Calculated properties

According to r²SCAN, monoclinic KSeO$_2$F (space group P2$_1$/m) has a calculated least direct gap of 3.87 eV.

At the r²SCAN level, monoclinic ZrSi$_2$O$_6$ (space group C2/c) shows a mean on site force constant (Zr) of 421 N/m, a mean on site force constant (Si) of 736 N/m and a mean on site force constant (O) of 340 N/m.

According to r²SCAN, tetragonal ZrSnO$_4$ (space group I4$_1$/a) has a volume of 11.5 Å³/atom.

According to r²SCAN, rhombohedral IrNb$_3$(PO$_4$)$_6$ (space group R3) has a mean Bader basin volume (Ir) of 13.3 Å³, a mean Bader basin volume (Nb) of 8.8 Å³, a mean Bader basin volume (P) of 2.8 Å³ and a mean Bader basin volume (O) of 16.1 Å³.

According to PET-OMat-S (machine-learned potential), monoclinic Ca$_2$Ag$_3$Ga (space group Cm) has a lowest optical phonon at the zone centre (negative if imaginary) of 62.13 cm⁻¹.

At the r²SCAN level, monoclinic SrYAgS$_3$ (space group P2$_1$/m) shows an elastic constant (C11) of 72.3 GPa, an elastic constant (C12) of 31.3 GPa, an elastic constant (C13) of 39.9 GPa, an elastic constant (C22) of 121 GPa, an elastic constant (C23) of 34.7 GPa and an elastic constant (C33) of 102 GPa.

At the HSE06 level, Y at the Al position in a-Al$_{40}$O$_{60}$ (averaged over sites) (remark: this method missed its lab check; a learned potential made the glass) shows a vertical level above valence band (charge +1 to 0) of 2.81 eV and a vertical level below conduction band (charge +1 to 0) of 2.71 eV.

At the r²SCAN level, trigonal Nb$_3$SnS$_7$Se (space group P3m1) shows a density of states within about 0.4 eV of the Fermi level of 0.569 states/eV per atom.

At the r²SCAN+rVV10 level, C3O6N8 (space group P21212) shows a formation energy of 0.17 eV/atom.

At the PBEsol level, MgAgSeSO6 (space group Cm) (remark: doubtful: the cell and its end members may not have kept one structure) shows an energy of mixing from MgAgSe2O6 and MgAgS2O6 in the C2/m structure of 33.88 meV/atom.

At the r²SCAN level, tetragonal CeNF (space group P4/nmm) (300 K) shows a lattice thermal conductivity (a) of 9.9 W/(m K), a lattice thermal conductivity (b) of 9.9 W/(m K) and a lattice thermal conductivity (c) of 5.0 W/(m K).

According to r²SCAN+rVV10, orthorhombic ordered Cs$_{0.75}$K$_{0.25}$I (space group Cmmm) has a field gradient Vzz (K) of 0.24 ×10²¹ V/m², a field gradient's asymmetry (K) of 0.39, a quadrupole coupling size (K) of 0.343 MHz and a highest NQR line (K) of 0.176 MHz.

According to r²SCAN+rVV10, rhombohedral Ca$_2$PtAl (space group R3m) has a nearest neighbours (Pt–Al) of 2.47 Å, a nearest neighbours (Ca–Al) of 3.13 Å and a nearest neighbours (Ca–Pt) of 3.13 Å.

According to r²SCAN, tetragonal La$_2$NiRh$_3$Sn$_4$ (space group P$\bar{4}$m2) has a resistivity times mean free path along worst axis of 39.1 ×10⁻¹⁶ Ω m².

At the r²SCAN+U and HSE06 level, rhombohedral Co$_2$ScSnO$_6$ (space group R3) shows a largest shear thickness coupling k2 of 1.5 %, a largest clamped film e31f of 0.54 C/m² and a largest harvesting figure of 2.7 GPa.

According to r²SCAN, trigonal ScHf$_3$N$_2$ (space group P$\bar{3}$m1) (remark: metallic, and in good metals electrons carry most of the heat) has a bulk over shear modulus of 2.08, a longitudinal sound speed of 4.91 km/s, a transverse sound speed of 2.66 km/s, a mean sound speed of 2.97 km/s, a Debye temperature of 353 K and a minimum lattice thermal conductivity of 0.91 W/(m K).

According to r²SCAN, NdCu2Si2 (space group I4/mmm, no. 139) has a plasma frequency of 5.26 eV, a rms Fermi velocity of 8.60 ×10⁵ m/s, a resistivity times mean free path of 15.6 ×10⁻¹⁶ Ω m², a lowest plasma frequency of 5.23 eV, a highest plasma frequency of 5.31 eV and a resistivity times mean free path along best axis of 14.3 ×10⁻¹⁶ Ω m².

According to PBEsol, EuP2O4I (space group P4/mmm, no. 123) has a formation energy of -1.48 eV/atom.

At the r²SCAN level, cubic NbFe$_4$Pd (space group F$\bar{4}$3m) shows a log moment slope with log volume of 0.87 and a hydrostatic bulk modulus of 180 GPa.

According to r²SCAN, RuIrGaAl (space group Pmmm) has an absorption of a small sphere in water (400 to 700 nm) of 15 μm²/μm³ and an absorption of a small sphere in water (700 to 1350 nm) of 12 μm²/μm³.

According to a search for hops corrected in HSE06 (with a learned potential, which alone relaxed some or all structures), alpha-Hf$_2$O(PO$_4$)$_2$ has a migration barrier for interstitial Cu along the easiest path, by HSE06 of 0.752 eV.

According to LDA, cubic Sc$_3$Ga (space group Pm$\bar{3}$m) has a formation energy of -0.37 eV/atom.

At the HSE06 level, N at the S position in orthorhombic SrY$_2$S$_4$ (space group Pnma) (Wyckoff site 4c, atomic coordinates 0.48, 0.25, 0.28) shows a transition level above valence band (+3/+2) of 0.32 eV and a transition level below conduction band (+3/+2) of 2.44 eV.

According to r²SCAN, cubic ScPdCuAl (space group F$\bar{4}$3m) has a unscreened plasma energy of free electrons of 5.24 eV, a lowest plasmon of 14.48 eV, a plasmonic quality −ε1/ε2 at 633 nm of 1.1, a sunlight absorbed by an opaque piece of 39 %, a daylight through a 10 nm film of 52 % and a mean interband ε2 from 800 to 2500 nm of 33.